First-principles data

| formula | symmetry | case | theory | result |
|---|---|---|---|---|
| SrAu10Al2 | Fmmm | - | r2SCAN | Sr-4d N(E<sub>F</sub>) per eV per Sr atom 0.22; Au-5d N(E<sub>F</sub>) per eV per Au atom 0.066; Al-3p N(E<sub>F</sub>) per eV per Al atom 0.25 |
| BaPtH6 | R-3m | - | HSE06 | computed band gap E<sub>g</sub> 3.74 eV |
| Sr<sub>2</sub>CaTi<sub>3</sub>Pd<sub>6</sub>Sb<sub>6</sub> | Fdd2, no. 43 | (001) surface plane | r2SCAN | surface energy per unit area 0.82 J m⁻² |
| NiIrGaAl | P4mm | - | r2SCAN | density of states at the Fermi level 0.35 per eV per atom |